Simulation summary

Co₂Cu₂In₂TiZr (P-4m2, tetragonal); HSE12s+SOC; theoretical band gap E_g 0.00 eV
Ba₂O₆RuSc (Fm-3m, cubic); DFT-r2SCAN; bulk modulus B 161 GPa
GeSe₈V₄ (Imm2, orthorhombic); DFT-HSE06; theoretical band gap E_g 0.15 eV
F₄Mn (Cmce, orthorhombic); DFT-HSE06; theoretical bandgap in the monolayer limit 2.95 eV
C₁₄H₂₆N₂O₈ (C2, monoclinic); r²SCAN+rVV10; Pugh's ratio B/G 2.09; longitudinal wave speed c_L 4.97 km s⁻¹; sound velocity v_T (shear mode) 2.69 km s⁻¹; Debye sound velocity v_D 3.00 km s⁻¹; Debye temp. 443 K; κ_ph,min 1.4 W/m-K
AgCuGaInTe₄ (I-4, tetragonal), silicon substitutional on gallium (Si_Ga), Δμ at the growth limit of lowest defect ΔH_f; r²SCAN+rVV10 with HSE06 band edges; defect formation enthalpy with the Fermi energy at midgap 0.59 eV
Ge₂Sb₂Te₅ (Cm, monoclinic), hole-type charge carriers; HSE06 with spin–orbit coupling; maximum PF/τ at 600 K with a Seebeck coefficient of at least 100 μV/K in magnitude 32 ×10¹⁰ W/(m K² s); maximum PF/τ at 900 K with a Seebeck coefficient of at least 100 μV/K in magnitude 54 ×10¹⁰ W/(m K² s)
BRu₃Sc (Pm-3m, cubic); DFT-r2SCAN; magnetization M 0.00 Bohr magnetons per atom
InIrO₄ (P2₁/c, monoclinic); r²SCANh; magnetization M 0.00 Bohr magnetons per atom
Au₃Ba₂InZn₄ (P-4m2, tetragonal); DFT-r2SCAN; bulk modulus B 60 GPa
calcite-type BInO₃, uniaxial strain ε = +2% along [1-100]; DFT-PBEsol; reciprocal of the direction-averaged inverse hole effective mass 1.473 m_0; ΔE vs. the undeformed cell 2.661 meV/atom; uniaxial normal stress (compression negative) 4.298 GPa
C₁₂H₁₀N₄O₆ (C2/c, monoclinic); r²SCAN+rVV10; E(VB) − E(VB−1) 0.00 eV
Fe2NiCu (P4mm); DFT-r2SCAN; average atomic basin volume of iron from Bader analysis 11.5 Å3; average atomic basin volume of nickel from Bader analysis 11.4 Å3; average atomic basin volume of copper from Bader analysis 11.5 Å3
HfPd₄Pt₃ (Immm, orthorhombic); DFT-r2SCAN; DOS(E_F) (with SOC) 0.68 per eV per atom
Cmcm Hf₃AlN (001) on top of Fm-3m MgS (100); r²SCAN+rVV10 with HSE06 band edges (remark: this method failed a lab check: a barrier's change between two metals on one substrate); n-SBH 0.50 eV; p-SBH 3.34 eV
F₂OTi (P4/mmm, tetragonal); DFT-r2SCAN; formation enthalpy -3.46 eV atom⁻¹